Calculations on C₃H₄FeO₅ (space group Pc, monoclinic) with r2SCAN+U+rVV10 yield a Pugh's ratio B/G of 2.54, a longitudinal acoustic velocity of 3.97 km/s, a shear sound velocity of 2.02 km/s, a mean sound speed of 2.26 km/s, a Debye temperature of 313 K and an amorphous limit of the lattice thermal conductivity of 0.97 W/(m·K). Calculations on GeInNaTe₄ (space group I4̄, tetragonal) with r2SCAN+rVV10 shifted to the HSE06 gap yield a computed E_onset − Eg of 0.66 eV, a direct absorption edge (α = 10 μm⁻¹) of 2.45 eV, an optical absorption coefficient for vertical transitions at a wavelength of 589 nm of 0.49 per μm and an ideal solar conversion efficiency of a 0.5 micron thick PV cell without phonon-assisted absorption of 13.5 %. Calculations on Ge₃Se₃SnTe (space group Pm, monoclinic) with r2SCAN+rVV10 yield a hole conductivity effective mass (directional harmonic mean) of 0.381 m₀. Calculations on potassium bismuth nickel bromide (KBiNiBr₆) (space group P312, trigonal) with r2SCAN+U+rVV10 yield an electron effective mass m* of 17.00 m₀.